Calculated properties

## chalcopyrite lithium gallium ditelluride [I-42d, tetragonal], carriers: holes
PBEsol, with the gap widened to HSE06's results
optical dielectric constant ε_∞ with the gap opened to match HSE06: 6.6
static permittivity ε_s (HSE06-corrected band gap): 9.1